First-principles data

When CuI (P4/nmm) (temperature: 300, bands: hse06, doping: 19) is calculated with Boltzmann transport with scattering in proportion to the density of states (r²SCAN's bands fitted to HSE06's, with spin-orbit coupling), the Seebeck coefficient with 10¹⁹ electrons per cm³ at 300 K, with scattering in proportion to the density of states is -91 μV/K and the Seebeck coefficient with 10¹⁹ holes per cm³ at 300 K, with scattering in proportion to the density of states is 142 μV/K.